## SnInAuSe3 in Cmcm, #63
r2SCAN+rVV10 results
entropy of lattice vibrations at 50 K: 54.6 J/(mol K)
entropy of lattice vibrations at 100 K: 121.2 J/(mol K)
entropy of lattice vibrations at 200 K: 211.2 J/(mol K)
entropy of lattice vibrations at 298 K: 268.2 J/(mol K)
entropy of lattice vibrations at 600 K: 371.4 J/(mol K)
entropy of lattice vibrations at 1000 K: 447.6 J/(mol K)

## Ni5Ir in P-62m, #189, -1.5% equibiaxial strain in (0001)
PBEsol+DMFT results
electronic specific heat coefficient: 54.270 mJ/(mol K²)

## ScInN2 in I41/amd
PET-OMAD-S (machine-learned potential) results
S_298.15: 82.20 J/(mol K)

## Sn3Pt2NiCeLa2 in Amm2, #38
r2SCAN results
E_hull: 1 meV/atom
energy of cohesion: 5.18 eV/atom
electronic density of states at the Fermi level N(EF): 0.42 per eV per atom
γ_band: 8.91 mJ/(mol K²)
density: 9.75 g/cm^3

## AuNi4Tb in F-43m, #216
r2SCAN results
E_hull: 27 meV/atom
electronic density of states at the Fermi level N(EF): 0.81 per eV per atom
γ_band: 11.46 mJ/(mol K²)
density: 11.82 g/cm^3
net magnetisation without the 4f contribution: 1.39 μB per formula unit
DFT+SOC formation energy: -0.363 eV/atom

## Ni12Pt3Co in P4/mmm, #123
PBEsol+DMFT results
electronic specific heat coefficient: 225.9 mJ/(mol K²)

## HgLa2Ge2 in P4/mbm, #127
r2SCAN results
E_hull: 0.0 meV/atom
energy of cohesion: 4.03 eV/atom
electronic density of states at the Fermi level N(EF): 0.51 per eV per atom
γ_band: 6.00 mJ/(mol K²)
density: 7.85 g/cm^3
DFT+SOC formation energy: -0.824 eV/atom

## amorphous Ga0.19As0.36Se0.45
r2SCAN+rVV10 results
remark: a learned potential made the glass
vibrational entropy at 300 K: 4.67 k_B per atom
zero-point energy per atom: 28.0 meV/atom

## Mn5Si in Cmmm, #65
r2SCAN results
E_hull: 44 meV/atom
energy of cohesion: 3.61 eV/atom
electronic density of states at the Fermi level N(EF): 0.51 per eV per atom
γ_band: 7.20 mJ/(mol K²)
density: 6.35 g/cm^3

## ordered Sr0.5Ca0.5Ga in Amm2, #38
r2SCAN results
E_hull: 24 meV/atom
energy of cohesion: 2.88 eV/atom
electronic density of states at the Fermi level N(EF): 0.62 per eV per atom
γ_band: 2.94 mJ/(mol K²)
density: 3.83 g/cm^3

## ordered W0.25Mo0.75 in Cmcm, #63
r2SCAN results
E_hull: 3 meV/atom
energy of cohesion: 6.22 eV/atom
electronic density of states at the Fermi level N(EF): 0.49 per eV per atom
γ_band: 1.16 mJ/(mol K²)
density: 12.46 g/cm^3
DFT+SOC formation energy: 0.005 eV/atom

## Hf3ZnN2 in P6_3/mmc, #194
r2SCAN results
E_hull: 104 meV/atom
energy of cohesion: 6.31 eV/atom
electronic density of states at the Fermi level N(EF): 0.53 per eV per atom
γ_band: 7.56 mJ/(mol K²)
density: 12.29 g/cm^3
DFT+SOC formation energy: -1.290 eV/atom